Compound & Symmetry & System & experimental value & Method & Remark & Result \\
\hline
MgCa₂Te₃ & P3̄m1 & - & - & r2SCAN meta-GGA & - & lowest optical phonon at the zone centre (negative if imaginary) 64.87 cm⁻¹; mean lattice thermal conductivity at 300 K 3.135 W/(m K); lattice thermal conductivity across the c axis at 300 K 2.842 W/(m K); lattice thermal conductivity along the c axis at 300 K 3.722 W/(m K); mean lattice thermal conductivity at 300 K with a single isotope of each element 3.190 W/(m K) \\
ZrMg₆O₈ & Fm3̄m & N_O, site 8c at 0.25 0.25 0.25 & - & r2SCAN with HSE06 band edges & The perfect crystal gains by a distortion that a defect or a carrier set off in another calculation, so it is probably unstable at 0 K, and these numbers are for the undistorted form & zero phonon line (electron capture at charge 0) 3.99 eV; relaxation energy (electron capture at charge 0) 1.41 eV; mean phonon energy (electron capture at charge 0) 65 meV; lower bound on the Huang Rhys factor (electron capture at charge 0) 21.6; emission peak if radiative (electron capture at charge 0) 2.58 eV \\
NbCdLiO₄ & Cmcm & - & - & r2SCAN shifted to the HSE06 gap & - & refractive index at 589 nm (along a) 1.93; refractive index at 589 nm (along b) 1.99; refractive index at 589 nm (along c) 1.97 \\
NiMgB₄ & Pbam & - & - & r2SCAN meta-GGA & - & plasma frequency 3.03 eV; rms Fermi velocity 3.13 ×10⁵ m/s; resistivity times mean free path 18.8 ×10⁻¹⁶ Ω m²; lowest plasma frequency 2.58 eV; highest plasma frequency 3.36 eV; resistivity times mean free path along best axis 16.5 ×10⁻¹⁶ Ω m² \\
PbLi₃F₇ & Cm & - & - & r2SCAN meta-GGA & - & field gradient Vzz (Pb) -8.47 ×10²¹ V/m²; field gradient's asymmetry (Pb) 0.89 \\
CrBaTeO₆ & C2 & - & - & r2SCAN shifted to the HSE06 gap & - & refractive index at long wavelengths 1.92; electronic permittivity 3.68; refractive index at 589 nm 1.97; birefringence at long wavelengths 0.133; birefringence at 589 nm 0.160; Abbe number 20 \\
Mn₂Pt₃Fe₂ & C2/m & - & - & optPBE-vdW & not the ground state & net magnetic moment 1.93 μB per atom \\
Sn₂BaS₅(010) surface & Pccn & top layer half a layer of BaS, then S & - & r2SCAN+rVV10 & - & filled surface states above valence top 0.30 eV; empty surface states below conduction bottom 0.26 eV; tensile surface stress averaged over directions 0.7 N/m \\
Ca7TaSi2N9 & P21/m & - & - & r2SCAN meta-GGA & - & mean Bader charge (Ca) 1.48 e; mean Bader charge (Ta) 2.38 e; mean Bader charge (Si) 3.10 e; mean Bader charge (N) -2.10 e \\
C7H6K3N3O4PbS3 & P21/m & - & - & r2SCAN shifted to the HSE06 gap + spin-orbit coupling & - & refractive index at long wavelengths 1.77; electronic permittivity 3.14; refractive index at 589 nm 1.82; birefringence at long wavelengths 0.252; birefringence at 589 nm 0.284; Abbe number 23 \\
In₂YEu & P4/mmm & - & - & r2SCAN meta-GGA & - & net magnetic moment 0.00 μB per atom \\
TiCu6Zn & C2/m & - & - & r2SCAN meta-GGA & metallic, and in good metals electrons carry most of the heat & bulk over shear modulus 2.76; longitudinal sound speed 5.21 km/s; transverse sound speed 2.58 km/s; mean sound speed 2.89 km/s; Debye temperature 373 K; minimum lattice thermal conductivity 1.1 W/(m K) \\
PuBaRbCl₆ & P3̄1c & - & - & r2SCAN+rVV10 & - & electron density of states mass 20 m_e; effective density of conduction states at 300 K 2.2e+21 per cm³; distance to the next conduction band of its spin 0.00 eV; distance to the conduction bottom of the other spin 1.64 eV; hole density of states mass 24 m_e; effective density of valence states at 300 K 2.9e+21 per cm³ \\
double hexagonal close-packed Y & - & - & Y (hexagonal, P63/mmc): bulk modulus = 41.2 GPa & r2SCAN meta-GGA & - & bulk modulus 39 GPa \\
Te(110) surface & C2/m & top layer Te, then Te and Te & - & r2SCAN+rVV10 & - & outer atoms move out from slab middle (Te) -0.01 Å \\
In₃Ti₅ & P6₃/mcm & - & - & r2SCAN meta-GGA & - & volume 19.3 Å³ per atom \\
Fm3̄m Pd(111) contact on Pnma GeS(100) & - & - & - & r2SCAN+rVV10 with HSE06 band edges & this method failed a lab check: a barrier's change between two metals on one substrate & electron barrier 0.834 eV; hole barrier 0.854 eV \\
K5PaTe5 & C2/m & - & - & r2SCAN+rVV10 & - & energy above hull 56 meV/atom; cohesive energy 3.35 eV/atom; density 3.81 g/cm³; formation energy with spin-orbit coupling -1.177 eV/atom \\
TiNb12Al3 & Pmmm & - & - & r2SCAN meta-GGA & - & elastic constant (C44) 42.6 GPa; elastic constant (C55) 43.8 GPa; elastic constant (C66) 40.2 GPa \\
Ni₅Co₄ & I4/mmm & - & - & r2SCAN meta-GGA & - & log moment slope with log volume 0.48; hydrostatic bulk modulus 219 GPa \\
K2Ag2GeBr6 & C2/m & - & - & r2SCAN+rVV10 & - & nearest neighbours (Ag–Br) 2.56 Å; nearest neighbours (Ge–Br) 2.78 Å; nearest neighbours (K–Br) 3.23 Å \\
ZnGa₂GeN₄ & I4̄ & - & - & r2SCAN+D3(BJ)-ATM & - & formation energy -0.51 eV per atom \\
TbPO4 & I41/amd & - & static permittivity = 8.5 (ceramic, microwave frequency) & revPBE & - & static dielectric constant 9.8 \\
TiBa₂O₄(001) surface & I4/mmm & - & - & r2SCAN meta-GGA & - & surface energy 0.43 J/m² \\